tetragonal CaFePC [P4/nmm]
functional: r²SCAN+rVV10
unit-cell volume (Z = 2): 115.7 Å³

hexagonal NaInPH [P6₃mc]
functional: PET-MAD-S 1.6 (machine-learned potential)
unit cell volume (Z = 2): 160.9 Å³

Pt2GeSi [P21/m]
functional: MACE-MPA-0 (machine-learned potential)
volume of the conventional unit cell: 127.6 Å³
number of formula units Z: 2

Cs2Ta3I6Cl3 [R-3]
functional: rev-vdW-DF2
volume of the unit cell (hexagonal axes): 3294 Å³
number of formula units Z: 6
volume per atom: 39.22 Å³

monoclinic Pb₂PtMoF₁₂ [C2/m]
functional: PBE
unit cell volume: 499.1 Å³
number of formula units Z: 2
volume per atom: 15.60 Å³

monoclinic Sn₅CdTe₆ [C2/m]
functional: r²SCAN
volume of the unit cell: 757.9 Å³
number of formula units Z: 2
volume per atom: 31.58 Å³

hexagonal Sr₄Mn₃Ge₃O₁₅ [P6₃/m]
functional: r²SCAN
volume of the conventional unit cell (50 atoms): 667.5 Å³

MgYCo4 [F-43m]
functional: PET-OMat-S (machine-learned potential)
volume of the unit cell (Z = 4): 345.3 Å³

tetragonal MgCu₂Ga [P4/mmm]
functional: r²SCAN+D3(BJ)
unit cell volume (Z = 1): 54.66 Å³

rhombohedral LiGaTe₂ [R32]
functional: r²SCAN+rVV10
cell volume (hexagonal axes): 1349 Å³
number of formula units Z: 9
volume per atom: 37.47 Å³

rhombohedral LaHfP₂ [R3̄m]
functional: PET-MAD-S 1.6 (machine-learned potential)
volume of the conventional unit cell (hexagonal axes, Z = 3): 263.9 Å³

tetragonal Ta₃Mo₅ [P4/mmm]
functional: EAM (force field)
unit cell volume (Z = 1): 131.2 Å³

triclinic Cu₂ZnSiSSe₃ [P1]
functional: r²SCAN
conventional cell volume (8 atoms): 162.3 Å³

monoclinic RbSbCl₆ [C2/c]
functional: r²SCAN+rVV10
cell volume V (32 atoms): 874.9 Å³

Nb3GaB4 [P-6m2]
functional: r²SCAN
unit cell volume: 90.24 Å³
number of formula units Z: 1
volume per atom: 11.28 Å³

trigonal Ga₅Al₃N₇As [P3m1]
functional: r²SCAN
conventional cell volume: 194.8 Å³
number of atoms in the cell: 16
volume per atom: 12.17 Å³